Calculations on N on the Te site (N<sub>Te</sub>) in ScSb<sub>3</sub>Te<sub>6</sub> (space group R-3m) (crystallographic site 9e, x/a = 0.5, y/b = 0, z/c = 0) with r²SCAN+rVV10 with HSE06 band edges yield a transition level above valence band (0/-1) of 0.00 eV and a transition level below conduction band (0/-1) of 0.98 eV.
Calculations on F on the Se site (F<sub>Se</sub>) in guanajuatite (bismuth triselenide) (4c site (0.22, 0.25, 0.3)) with r²SCAN+rVV10 with HSE06 band edges (remark: further charges may be stable) yield a transition level above valence band (+1/-1) of 1.47 eV and a transition level below conduction band (+1/-1) of 0.06 eV.
With DFT-HSE06, we obtain for Sn on As's site in IrAs3 (space group Im-3) a transition level above valence band (0/-1) of 0.00 eV and a transition level below conduction band (0/-1) of 0.75 eV.
Calculations on K on the Ba site (K<sub>Ba</sub>) in Ba<sub>3</sub>In<sub>2</sub>O<sub>6</sub> (space group I4/mmm) (crystallographic site 4e, x/a = 0, y/b = 0, z/c = 0.18) with DD-RSH-CAM (remark: further charges may be stable) yield a transition level above valence band (0/-1) of 0.96 eV and a transition level below conduction band (0/-1) of 2.14 eV.
With r²SCAN with HSE06 band edges, we obtain for H at an interstitial site (H<sub>i</sub>) in Ag<sub>3</sub>BiO<sub>3</sub> (space group I4<sub>1</sub>) (remark: further charges may be stable) a transition level above valence band (+1/-1) of 2.03 eV and a transition level below conduction band (+1/-1) of 0.58 eV.
Calculations on Cl on the O site (Cl<sub>O</sub>) in zircon (ZrSiO<sub>4</sub>) with DFT-HSE06 yield a transition level above valence band (+1/-1) of 5.03 eV and a transition level below conduction band (+1/-1) of 1.42 eV.
With r²SCAN with HSE06 band edges, we obtain for C on the N site (C<sub>N</sub>) in Hf<sub>2</sub>N<sub>2</sub>Se (space group P6<sub>3</sub>/mmc) a transition level above valence band (0/-1) of 0.27 eV and a transition level below conduction band (0/-1) of 1.20 eV.
Calculations on Si on the P site (Si<sub>P</sub>) in BaP<sub>10</sub> (space group Cmc2<sub>1</sub>) (position 4a, x/a = 0, y/b = 0.41, z/c = 0.22) with DFT-HSE06 yield a transition level above valence band (+1/0) of 0.75 eV, a transition level below conduction band (+1/0) of 1.20 eV, a transition level above valence band (0/-1) of 0.90 eV and a transition level below conduction band (0/-1) of 1.05 eV.